Calculated properties

Formula & Space group & Method & Result \\
\hline
ScRh4Sn2 & R-3m & r2SCAN meta-GGA & interband part of Im ε(ω) at a photon energy of 0.5 eV 53; interband part of Im ε(ω) at a photon energy of 0.75 eV 40; interband part of Im ε(ω) at a photon energy of 1 eV 37; interband part of Im ε(ω) at a photon energy of 1.25 eV 27; interband part of Im ε(ω) at a photon energy of 1.5 eV 24; interband part of Im ε(ω) at a photon energy of 2 eV 16 \\
Al$_{2}$PdV & P4/mmm & r2SCAN meta-GGA & interband part of Im ε(ω) at a photon energy of 3 eV 13; interband part of Im ε(ω) at a photon energy of 5 eV 7.6 \\
MnNi4Pt4 & I4/mmm & r2SCAN meta-GGA & interband part of Im ε(ω) at a photon energy of 3 eV 15; interband part of Im ε(ω) at a photon energy of 5 eV 5.7 \\
Ba2PdPt2 & C2/c & r2SCAN meta-GGA & interband part of Im ε(ω) at a photon energy of 0.5 eV 24; interband part of Im ε(ω) at a photon energy of 0.75 eV 30; interband part of Im ε(ω) at a photon energy of 1 eV 22; interband part of Im ε(ω) at a photon energy of 1.25 eV 17; interband part of Im ε(ω) at a photon energy of 1.5 eV 17; interband part of Im ε(ω) at a photon energy of 2 eV 15 \\
CuErSb$_{2}$ & P4/nmm & r2SCAN meta-GGA & interband part of Im ε(ω) at a photon energy of 0.5 eV 21; interband part of Im ε(ω) at a photon energy of 0.75 eV 19; interband part of Im ε(ω) at a photon energy of 1 eV 17; interband part of Im ε(ω) at a photon energy of 1.25 eV 15; interband part of Im ε(ω) at a photon energy of 1.5 eV 16; interband part of Im ε(ω) at a photon energy of 2 eV 16 \\
Ni$_{8}$HfY$_{3}$ & R3m & r2SCAN meta-GGA & interband part of Im ε(ω) at a photon energy of 0.5 eV 62; interband part of Im ε(ω) at a photon energy of 0.75 eV 85; interband part of Im ε(ω) at a photon energy of 1 eV 46; interband part of Im ε(ω) at a photon energy of 1.25 eV 36; interband part of Im ε(ω) at a photon energy of 1.5 eV 37; interband part of Im ε(ω) at a photon energy of 2 eV 26 \\
WTaSi & Pnma & r2SCAN meta-GGA & interband part of Im ε(ω) at a photon energy of 3 eV 18; interband part of Im ε(ω) at a photon energy of 5 eV 12 \\
Mo$_{3}$V$_{2}$TiB$_{4}$ & Amm2 & r2SCAN meta-GGA & interband part of Im ε(ω) at a photon energy of 0.5 eV 90; interband part of Im ε(ω) at a photon energy of 0.75 eV 55; interband part of Im ε(ω) at a photon energy of 1 eV 43; interband part of Im ε(ω) at a photon energy of 1.25 eV 35; interband part of Im ε(ω) at a photon energy of 1.5 eV 30; interband part of Im ε(ω) at a photon energy of 2 eV 28 \\
ZnAgTi$_{2}$ & P4mm & r2SCAN meta-GGA & interband part of Im ε(ω) at a photon energy of 0.5 eV 74; interband part of Im ε(ω) at a photon energy of 0.75 eV 37; interband part of Im ε(ω) at a photon energy of 1 eV 36; interband part of Im ε(ω) at a photon energy of 1.25 eV 37; interband part of Im ε(ω) at a photon energy of 1.5 eV 31; interband part of Im ε(ω) at a photon energy of 2 eV 25 \\
GaNi$_{2}$Er$_{2}$ & Immm & r2SCAN meta-GGA & interband part of Im ε(ω) at a photon energy of 3 eV 13; interband part of Im ε(ω) at a photon energy of 5 eV 7.0 \\
Ti2CrSi6 & C222 & r2SCAN meta-GGA & interband part of Im ε(ω) at a photon energy of 0.5 eV 36; interband part of Im ε(ω) at a photon energy of 0.75 eV 33; interband part of Im ε(ω) at a photon energy of 1 eV 26; interband part of Im ε(ω) at a photon energy of 1.25 eV 19; interband part of Im ε(ω) at a photon energy of 1.5 eV 17; interband part of Im ε(ω) at a photon energy of 2 eV 22 \\
Sn$_{3}$In$_{4}$Mg & Immm & r2SCAN meta-GGA & interband part of Im ε(ω) at a photon energy of 3 eV 7.1; interband part of Im ε(ω) at a photon energy of 5 eV 1.6 \\